Simulation summary

[r²SCAN] Y₃BS₂ (Fddd, no. 70): shortest Y–B bond length = 2.62 Å, shortest Y–S bond length = 2.76 Å
[r²SCAN] Y2CuZn2 (C2/m): shortest Cu–Zn bond length = 2.48 Å, shortest Y–Zn bond length = 2.90 Å, shortest Y–Cu bond length = 2.92 Å
[r²SCAN] Ba₂PdCrO₆ (P-3m1, no. 164): shortest Cr–O bond length = 1.93 Å, shortest Pd–O bond length = 2.00 Å, shortest Ba–O bond length = 2.87 Å
[r2SCAN+rVV10] Cs₂Cu₂ZrSe₄ (C222, no. 21): shortest Cu–Se bond length = 2.50 Å, shortest Zr–Se bond length = 2.53 Å, shortest Cs–Se bond length = 3.66 Å